Task: estimate the PBEsol result for FeNiCdPb (P4mm).
Answer: unit cell volume 65.40 Å³ and number of formula units Z 1

Q: What does r2SCAN give for Ti2TaAlIr4Ru8 (Fmm2)?
A: The unit cell volume (Z = 4) is 911.1 Å³.

Task: estimate the r2SCAN result for Cs2ZnSiO4 (Cmc21).
Answer: unit cell volume 591.7 Å³ and number of formula units Z 4

Task: estimate the PBEsol result for iridium oxide (P42/mnm).
Answer: unit cell volume 63.06 Å³ and number of atoms in the cell 6